First-principles data

| Compound | Space group | Method | Isochoric heat capacity (50 K) [J/(mol K)] | Isochoric heat capacity (100 K) [J/(mol K)] | Isochoric heat capacity (200 K) [J/(mol K)] | Isochoric heat capacity (298 K) [J/(mol K)] | Isochoric heat capacity (600 K) [J/(mol K)] | Isochoric heat capacity (1000 K) [J/(mol K)] |
|---|---|---|---|---|---|---|---|---|
| strontium iron platinum oxide (Sr4FePtO8) | Cmmm | r2SCAN+U | 60 | 154 | 253 | 295 | 333 | 343 |
| Cs4K2CuSi2O8 | P42/mnm | r2SCAN | 126 | 211 | 294 | 338 | 394 | 413 |
| K3Gd(BH4)6 | P2_1/c | r2SCAN | 99 | 197 | 306 | 374 | 537 | 670 |
| strontium gold nitride (Sr2AuN) | R-3m | r2SCAN | 42.0 | 68.0 | 87.6 | 93.6 | 98.0 | 99.2 |